First-principles data

r2SCAN run on CrTi₅N₆ (#12) finished: cell volume V (24 atoms) = 225.4 Å³
SevenNet-l3i5 (machine-learned potential) run on K₃Ta₂NbO₉ (#65) finished: unit cell volume = 395.4 Å³, number of atoms in the cell = 30
vdW-DF-cx run on AlNbO₄ (#18) finished: cell volume V = 123.0 Å³, number of formula units Z = 2
PBEsol run on In₂GaPAs₂ (#119) finished: conventional cell volume = 304.2 Å³, number of atoms in the cell = 12
WC run on PbSrTi2O6 (P4mm) finished: unit cell volume = 120.7 Å³, number of atoms in the cell = 10
r2SCAN run on La3Rh4Ga4 (I-43m) finished: unit cell volume (22 atoms) = 455.4 Å³
PBEsol run on CuHf2P3 (P-4m2) finished: unit cell volume = 95.59 Å³, number of atoms in the cell = 6, volume per atom = 15.93 Å³
PBEsol run on ScSiS (#156) finished: unit cell volume (24 atoms) = 434.2 Å³
rVV10 run on CrPd₂O₆ (#12) finished: conventional cell volume (18 atoms) = 209.2 Å³
r²SCAN+D3(BJ) run on LiCuCl₃ (#36) finished: cell volume = 393.7 Å³, number of atoms in the cell = 20, volume per atom = 19.69 Å³
PBEsol run on Ce₂O₂Te (#164) finished: unit cell volume (Z = 1) = 101.2 Å³
MACE-MPA-0 (machine-learned potential) run on LuCoH₃ (#63) finished: conventional cell volume (Z = 4) = 169.5 Å³, volume per atom = 8.475 Å³
PBEsol run on ZrTaSi (P-62m) finished: unit-cell volume (Z = 3) = 157.8 Å³
r2SCAN run on Li2MgIn (Fm-3m) finished: volume of the unit cell (Z = 4) = 297.6 Å³, volume per atom = 18.60 Å³
r²SCAN+rVV10 run on SrICl (#62) finished: unit cell volume = 366.7 Å³, number of atoms in the cell = 12
rev-vdW-DF2 run on TiMo₃S₂Te₆ (#156) finished: cell volume V (Z = 1) = 284.6 Å³
PBEsol run on AgSO₄ (#82) finished: volume of the unit cell (12 atoms) = 167.3 Å³, volume per atom = 13.94 Å³
PBEsol run on TiWCo₄ (#166) finished: unit-cell volume (hexagonal axes, 36 atoms) = 420.5 Å³, volume per atom = 11.68 Å³
MACE-MPA-0 (machine-learned potential) run on MgCd2S2Se (I4mm) finished: conventional cell volume = 252.4 Å³, number of formula units Z = 2
MACE-MPA-0 (machine-learned potential) run on LiNbRhTl (#216) finished: cell volume = 260.3 Å³, number of atoms in the cell = 16
r²SCAN+SOC run on La₃Au₂ (#139) finished: cell volume (Z = 2) = 284.5 Å³
r2SCAN run on Sr₂ZrNbO₆ (#123) finished: volume of the unit cell (Z = 1) = 137.2 Å³, volume per atom = 13.72 Å³
LDA run on chalcopyrite ZnSnAs₂ (#122) finished: cell volume V = 388.5 Å³, number of formula units Z = 4, volume per atom = 24.28 Å³
r2SCAN run on Nb2IrB3 (P-3m1) finished: unit cell volume = 131.5 Å³, number of atoms in the cell = 12, volume per atom = 10.96 Å³